First-principles data

[r²SCAN] CaNF in C2: largest atomic moment = 0.26 μB, magnetisation = 0.00 T, size of the spin polarisation at Fermi level = 0.00 %, lead of parallel spins over the best other order = -39 meV per magnetic atom
[r²SCAN+rVV10] Cr-Ga compound Cr2Ga in P-3m1: largest atomic moment = 2.60 μB, magnetisation = 0.00 T, size of the spin polarisation at Fermi level = 0.00 %, lead of parallel spins over the best other order = -286 meV per magnetic atom
[r²SCAN] zinc manganese niobium oxide Zn2Mn2Nb2O9 in P-3c1: largest atomic moment = 4.10 μB, magnetisation = 0.00 T, lead of parallel spins over the best other order = -56 meV per magnetic atom
[HSE] pseudobrookite-type cobalt dititanate: largest atomic moment = 2.56 μB, magnetisation = 0.00 T, lead of parallel spins over the best other order = -12 meV per magnetic atom